Simulation summary

When SnO$_2$ (space group P6$_2$22) is calculated with PET-MAD-S 1.6 (machine-learned potential), the cell volume V (Z = 3) is 202.7 Å³ and the volume per atom is 22.52 Å³.
When oldhamite (CaS) is calculated with HSE06, the cell volume V (8 atoms) is 184.8 Å³.
When rock-salt NaBr is calculated with PET-OMAD-S (machine-learned potential), the cell volume V (Z = 4) is 208.9 Å³.
When WZrSiGe (space group Pmm2) is calculated with PBEsol, the cell volume V is 133.2 Å³ and the number of atoms in the cell is 8.
We ran revPBE on K$_2$Ag$_2$SeTe (space group P4mm) and found that its cell volume V (6 atoms) is 182.6 Å³ and its volume per atom is 30.43 Å³.
We ran PBE on Cr$_2$CoTl (space group Fm$\bar{3}$m) and found that its cell volume V (16 atoms) is 254.8 Å³.
We ran PET-OMAD-S (machine-learned potential) on CaGa$_2$Sn (space group Pnma) and found that its cell volume V (Z = 4) is 366.4 Å³ and its volume per atom is 22.90 Å³.
We ran PBE on B$_2$NAs (space group R3m) and found that its cell volume V (hexagonal axes) is 119.3 Å³ and its number of atoms in the cell is 12.
When ScZr$_2$MgN (space group P4/mmm) is calculated with LDA, the cell volume V (5 atoms) is 87.26 Å³.
We ran r2SCAN-L on Hf$_2$Nb$_3$N$_4$ (space group P$\bar{3}$m1) and found that its cell volume V is 109.4 Å³, its number of atoms in the cell is 9 and its volume per atom is 12.16 Å³.
We ran vdW-DF-cx on ordered PbS$_{0.25}$Se$_{0.75}$ (space group Pmm2) (remark: doubtful) and found that its cell volume V is 228.7 Å³, its number of atoms in the cell is 8 and its volume per atom is 28.59 Å³.
We ran PET-OMat-S (machine-learned potential) on Y2Ni4Ge2SbAs (space group Amm2) and found that its cell volume V (20 atoms) is 340.9 Å³ and its volume per atom is 17.04 Å³.